Calculated properties

r²SCAN+rVV10 gives NaAg3Cl6 (space group Cmmm) a volume of 24.2 Å³/atom.
EAM (force field) predicts that TiCo6Al6 (space group #71) (+2% equibiaxial strain in (001)) (remark: doubtful: it relaxed to a cell whose proportions differ from the given one's by over 8%) has a volume of 14.9 Å³/atom.
DFT-r2SCAN gives K3SmNb2O8 (space group P-3m1) a volume of 18.1 Å³/atom.
r²SCAN+rVV10 predicts that YPoI (space group #59) has a volume of 39.2 Å³/atom.